Computed values

| Formula | Symmetry | Functional | Remark | Result |
|---|---|---|---|---|
| Al2Tc2GeSi | C2 | r²SCAN | - | unit cell volume 164.6 Å³; number of formula units Z 2; volume per atom 13.72 Å³ |
| Fe2SbO5 | I41/amd | CHGNet 0.3.0 (machine-learned potential) | - | unit cell volume 451.9 Å³; number of atoms in the cell 32 |
| Rh4RuFeTi6 | I4/mmm | SevenNet-l3i5 (machine-learned potential) | doubtful: it relaxed to a cell whose proportions differ from the given one's by over 8% | unit cell volume 352.4 Å³; number of formula units Z 2; volume per atom 14.68 Å³ |
| GeSnO4 | P-4m2 | PET-OMAD-S (machine-learned potential) | - | unit cell volume 63.92 Å³; number of formula units Z 1; volume per atom 10.65 Å³ |
| MgSiN2 | Pmc21 | HSE06 | - | unit cell volume (8 atoms) 84.32 Å³; volume per atom 10.54 Å³ |
| VNbTa3 | C2/m | PET-OMat-S (machine-learned potential) | - | unit cell volume 348.3 Å³; number of atoms in the cell 20 |
| RhIr3 | Pm-3m | PET-MAD-S 1.6 (machine-learned potential) | - | unit cell volume (Z = 1) 56.57 Å³ |
| GeScBiTe4 | I-4m2 | r²SCAN | - | unit cell volume 444.8 Å³; number of atoms in the cell 14 |
| In5PN2Sb2 | C2/m | vdW-DF-cx | - | unit cell volume 414.3 Å³; number of formula units Z 2 |
| AuPd5 | C2/m | r2SCAN+SOC | - | unit cell volume 183.9 Å³; number of formula units Z 2; volume per atom 15.32 Å³ |
| FeCdI4 | I-4 | r2SCAN+rVV10 | - | unit cell volume (12 atoms) 464.6 Å³ |
| GeSi5N8 | Pm | PET-OMat-S+D3(BJ) (machine-learned potential) | - | unit cell volume 150.7 Å³; number of atoms in the cell 14; volume per atom 10.76 Å³ |
| AgPdAu2 | Fm-3m | PET-OMat-S (machine-learned potential) | - | unit cell volume 276.8 Å³; number of atoms in the cell 16 |
| AlCu2Nb | P4/mmm | HSE06 | - | unit cell volume 55.97 Å³; number of formula units Z 1; volume per atom 13.99 Å³ |
| PdBa4 | Fdd2 | GGA-PBEsol | - | unit cell volume (40 atoms) 1993 Å³ |
| Tl5Ti4Sc | P4/mmm | GGA-PBEsol | - | unit cell volume 197.1 Å³; number of formula units Z 1 |
| WTa6 | R-3 | GGA-PBEsol | - | unit cell volume (hexagonal axes) 364.5 Å³; number of atoms in the cell 21 |
| MoHfN2 | P-6m2 | PET-OMat-S (machine-learned potential) | - | unit cell volume 50.49 Å³; number of atoms in the cell 4; volume per atom 12.62 Å³ |
| BiPb | P4/mmm | GGA-PBEsol | - | unit cell volume (Z = 1) 60.86 Å³ |
| In5AlSb6 | R3 | r²SCAN | - | unit cell volume (hexagonal axes, 36 atoms) 1229 Å³; volume per atom 34.14 Å³ |
| In2Au2Sr | P4/nmm | HSE06 | - | unit cell volume 252.5 Å³; number of atoms in the cell 10; volume per atom 25.25 Å³ |
| ZnCaSrAs2 | Cmc21 | BEEF-vdW | - | unit cell volume 520.1 Å³; number of formula units Z 4 |
| SnPb3Se4 | P4mm | rev-vdW-DF2 | - | unit cell volume 225.5 Å³; number of formula units Z 1; volume per atom 28.19 Å³ |
| Au2PdSe | Cmcm | PET-OMAD-S (machine-learned potential) | - | unit cell volume (Z = 4) 282.7 Å³ |
| PtRaCl6 | R-3m | HSE06 | - | unit cell volume (hexagonal axes, 24 atoms) 665.5 Å³; volume per atom 27.73 Å³ |
| PtLi2C2 | P-3m1 | LAK | - | unit cell volume (5 atoms) 69.85 Å³ |
| 3C-SiC | F-43m | non-SCC DFTB+LJ (tight binding) | - | unit cell volume 91.41 Å³; number of formula units Z 4 |
| NpSmO4 | Fddd | r²SCAN | - | unit cell volume (Z = 8) 641.3 Å³ |
| Nb10Ta | C2/m | GFN1-xTB (tight binding) | - | unit cell volume (Z = 2) 414.5 Å³ |
| LaBaSiO3N | P212121 | r²SCAN | - | unit cell volume (28 atoms) 415.0 Å³ |
| CuAgSr2O4 | P4/mmm | r²SCAN | - | unit cell volume (Z = 1) 111.8 Å³ |
| Hf2GeSi3 | C2 | GGA-PBEsol | - | unit cell volume (12 atoms) 193.4 Å³ |